First-principles data

[r²SCAN+rVV10] C30H24N4 (P-1, No. 2): electrons per atom (filled shells, C 2p) = 2.8, band centre from the valence band top (filled shells, C 2p) = -5.69 eV, electrons per atom (filled shells, H 1s) = 0.7, band centre from the valence band top (filled shells, H 1s) = -6.56 eV, electrons per atom (filled shells, N 2p) = 3.3, band centre from the valence band top (filled shells, N 2p) = -5.29 eV
[r²SCAN+U] Ni2CoFe3(PO4)6 (R3, No. 146): electrons per atom (filled shells, Ni 3d) = 8.1, band centre from the Fermi level (filled shells, Ni 3d) = -2.77 eV, electrons per atom (filled shells, Co 3d) = 6.7, band centre from the Fermi level (filled shells, Co 3d) = -4.70 eV, electrons per atom (filled shells, Fe 3d) = 5.6, band centre from the Fermi level (filled shells, Fe 3d) = -5.72 eV
[r²SCAN+rVV10] C6H5ClN4 (P2_1/c, No. 14): electrons per atom (filled shells, Cl 3p) = 5.0, band centre from the valence band top (filled shells, Cl 3p) = -3.06 eV
[r²SCAN] V2MoRh (P4/mmm, No. 123): electrons per atom (filled shells, V 3d) = 3.8, band centre from the Fermi level (filled shells, V 3d) = -2.27 eV, electrons per atom (filled shells, Mo 4d) = 5.4, band centre from the Fermi level (filled shells, Mo 4d) = -2.56 eV, electrons per atom (filled shells, Rh 4d) = 8.2, band centre from the Fermi level (filled shells, Rh 4d) = -3.74 eV
[r²SCAN+rVV10] KGa3I8 (C2/m, No. 12): electrons per atom (filled shells, K 3p) = 6.0, band centre from the valence band top (filled shells, K 3p) = -13.61 eV, electrons per atom (filled shells, Ga 4s) = 1.4, band centre from the valence band top (filled shells, Ga 4s) = -5.37 eV, electrons per atom (filled shells, Ga 4p) = 1.5, electrons per atom (filled shells, I 5p) = 5.2
[r²SCAN+rVV10] C24H28Nd2O26 (P-1, No. 2): electrons per atom (filled shells, O 2p) = 4.8, band centre from the valence band top (filled shells, O 2p) = -5.07 eV
[r²SCAN+rVV10] CdZn4Te5 (P3m1): electrons per atom (filled shells, Cd 4d) = 10, band centre from the valence band top (filled shells, Cd 4d) = -8.60 eV, electrons per atom (filled shells, Zn 3d) = 10, band centre from the valence band top (filled shells, Zn 3d) = -7.15 eV, electrons per atom (filled shells, Te 5s) = 1.9, band centre from the valence band top (filled shells, Te 5s) = -11.35 eV
[r²SCAN] CeMnAsO (P4/nmm): electrons per atom (filled shells, As 4s) = 1.7, band centre from the valence band top (filled shells, As 4s) = -11.64 eV, electrons per atom (filled shells, As 4p) = 4.2, band centre from the valence band top (filled shells, As 4p) = -3.45 eV, electrons per atom (filled shells, O 2p) = 4.7, band centre from the valence band top (filled shells, O 2p) = -4.74 eV